derived from first-order quasi-harmonic phonons in HSE06 (with r2SCAN's k-mesh correction) run on monoclinic AlSi2ON3 [P21/m] finished: thermoelastic relaxation strength at 300 K (HSE06) = 0.35 parts per thousand